Simulation summary

r2SCAN+rVV10 run on Ga2SbS4 (space group I4/m) finished: formation energy relative to the convex hull = 103 meV per atom, cohesion energy = 3.58 eV/atom, theoretical density = 3.96 g/cm3, E_form (SOC) = -0.553 eV/atom
r2SCAN+rVV10 run on Cs2CuHgBr5 (space group Cmc21) finished: formation energy relative to the convex hull = 41 meV per atom, cohesion energy = 2.70 eV/atom, theoretical density = 4.85 g/cm3, E_form (SOC) = -1.156 eV/atom
r2SCAN meta-GGA run on Ca3MgU2N6 (space group C2/m) finished: formation energy relative to the convex hull = 41 meV per atom, cohesion energy = 5.45 eV/atom, theoretical density = 6.82 g/cm3, E_form (SOC) = -1.506 eV/atom
r2SCAN+rVV10 run on Ba2CdThS5 (space group Cmc21) finished: formation energy relative to the convex hull = 23 meV per atom, cohesion energy = 5.12 eV/atom, theoretical density = 5.29 g/cm3, E_form (SOC) = -2.064 eV/atom
r2SCAN+U run on WO(PO4) (space group Fddd) finished: formation energy relative to the convex hull = 77 meV per atom, theoretical density = 5.56 g/cm3
r2SCAN meta-GGA run on K3TlPd3O8 (space group C2/m) finished: formation energy relative to the convex hull = 63 meV per atom, cohesion energy = 3.58 eV/atom, theoretical density = 5.72 g/cm3, E_form (SOC) = -0.928 eV/atom
r2SCAN meta-GGA run on Li3BiS3 (space group R-3) finished: formation energy relative to the convex hull = 31 meV per atom, cohesion energy = 3.37 eV/atom, theoretical density = 3.78 g/cm3, E_form (SOC) = -1.049 eV/atom
r2SCAN+rVV10 run on In2HfBr6 (space group R-3) finished: formation energy relative to the convex hull = 5 meV per atom, cohesion energy = 3.56 eV/atom, theoretical density = 5.19 g/cm3, E_form (SOC) = -1.230 eV/atom
r2SCAN+rVV10 run on C4H8ClLiO2 (space group P212121) finished: formation energy relative to the convex hull = 194 meV per atom, cohesion energy = 4.20 eV/atom, theoretical density = 1.44 g/cm3
r2SCAN+rVV10 run on Ba5In4Sb6 (space group Pmmn) finished: formation energy relative to the convex hull = 0.0 meV per atom, cohesion energy = 3.52 eV/atom, theoretical density = 5.67 g/cm3, E_form (SOC) = -0.956 eV/atom
r2SCAN+U run on BaCoF4 (space group I4/mcm) finished: formation energy relative to the convex hull = 111 meV per atom, theoretical density = 4.52 g/cm3 [experiment: BaCoF4 (Cmc21): density = 4.98 g/cm³ (single crystal)]
r2SCAN meta-GGA run on NdOsO4 (space group Pna21) (remark: 4f levels left out) finished: formation energy relative to the convex hull = 0.0 meV per atom, theoretical density = 8.54 g/cm3, non-4f contribution to the total magnetic moment = 0.00 μB per formula unit, E_form (SOC) = -2.255 eV/atom
r2SCAN meta-GGA run on K2RuCl4F2 (space group C2/m) finished: formation energy relative to the convex hull = 15 meV per atom, cohesion energy = 3.50 eV/atom, theoretical density = 2.95 g/cm3
r2SCAN+U run on MoF3 (space group Pm-3m) finished: formation energy relative to the convex hull = 28 meV per atom, theoretical density = 3.66 g/cm3 [experiment: MoF3 (R-3c): density = 4.64 g/cm³]
r2SCAN meta-GGA run on Ba3As2O6 (space group P-1) finished: formation energy relative to the convex hull = 0.0 meV per atom, cohesion energy = 5.08 eV/atom, theoretical density = 5.26 g/cm3
r2SCAN+rVV10 run on NaH6TeO6F (space group R3) finished: formation energy relative to the convex hull = 0.0 meV per atom, cohesion energy = 3.71 eV/atom, theoretical density = 3.31 g/cm3, E_form (SOC) = -1.330 eV/atom
r2SCAN meta-GGA run on Mg3B7O13F (space group R3c) finished: formation energy relative to the convex hull = 0.0 meV per atom, cohesion energy = 6.40 eV/atom, theoretical density = 2.86 g/cm3
r2SCAN+rVV10 run on FrKTl2Cl8 (space group I-4) finished: formation energy relative to the convex hull = 40 meV per atom, theoretical density = 3.98 g/cm3, E_form (SOC) = -1.397 eV/atom
r2SCAN+rVV10 run on NaCd2AlSe4 (space group I-42m) finished: formation energy relative to the convex hull = 14 meV per atom, cohesion energy = 3.25 eV/atom, theoretical density = 4.51 g/cm3
r2SCAN meta-GGA run on Ba2NF (space group R-3m) finished: formation energy relative to the convex hull = 0.0 meV per atom, cohesion energy = 4.40 eV/atom, theoretical density = 5.57 g/cm3
r2SCAN+rVV10 run on KCdUTe3 (space group P21/m) finished: formation energy relative to the convex hull = 39 meV per atom, cohesion energy = 3.59 eV/atom, theoretical density = 5.87 g/cm3, E_form (SOC) = -0.938 eV/atom
r2SCAN+rVV10 run on Cs3As (space group P63cm) finished: formation energy relative to the convex hull = 0.0 meV per atom, cohesion energy = 1.81 eV/atom, theoretical density = 4.33 g/cm3
r2SCAN meta-GGA run on Sr2InGaS5 (space group Cmc21) finished: formation energy relative to the convex hull = 20 meV per atom, cohesion energy = 4.19 eV/atom, theoretical density = 4.10 g/cm3
r2SCAN+U run on Bi2MnInO6 (space group P1) finished: formation energy relative to the convex hull = 49 meV per atom, theoretical density = 8.32 g/cm3, E_form (SOC) = -1.541 eV/atom
r2SCAN+U run on CoFeTa4O12 (space group Cmmm) finished: formation energy relative to the convex hull = 0.0 meV per atom, theoretical density = 8.23 g/cm3, E_form (SOC) = -2.838 eV/atom
r2SCAN+rVV10 run on Na2Mg3SnAs4 (space group Cm) finished: formation energy relative to the convex hull = 0.0 meV per atom, cohesion energy = 2.97 eV/atom, theoretical density = 3.73 g/cm3, E_form (SOC) = -0.632 eV/atom
r2SCAN meta-GGA run on RaCe2MnS5 (space group I4/mcm) finished: formation energy relative to the convex hull = 0.0 meV per atom, cohesion energy = 5.19 eV/atom, theoretical density = 5.41 g/cm3, E_form (SOC) = -2.145 eV/atom
r2SCAN+rVV10 run on Cs4Sb2O5 (space group Cm) finished: formation energy relative to the convex hull = 11 meV per atom, cohesion energy = 3.78 eV/atom, theoretical density = 4.90 g/cm3, E_form (SOC) = -1.692 eV/atom
r2SCAN meta-GGA run on wurtzite-derived Zn3MoN4 finished: formation energy relative to the convex hull = 0.0 meV per atom, cohesion energy = 4.01 eV/atom, theoretical density = 5.97 g/cm3
r2SCAN meta-GGA run on Ac2CuP2O (space group C2/m) finished: formation energy relative to the convex hull = 0.0 meV per atom, cohesion energy = 5.31 eV/atom, theoretical density = 7.46 g/cm3, E_form (SOC) = -1.886 eV/atom
r2SCAN meta-GGA run on CsPF6 (space group R-3) finished: formation energy relative to the convex hull = 0.0 meV per atom, cohesion energy = 4.21 eV/atom, theoretical density = 3.59 g/cm3
r2SCAN meta-GGA run on BaTeO4 (space group Pbcn) finished: formation energy relative to the convex hull = 0.0 meV per atom, cohesion energy = 4.56 eV/atom, theoretical density = 5.28 g/cm3, E_form (SOC) = -1.937 eV/atom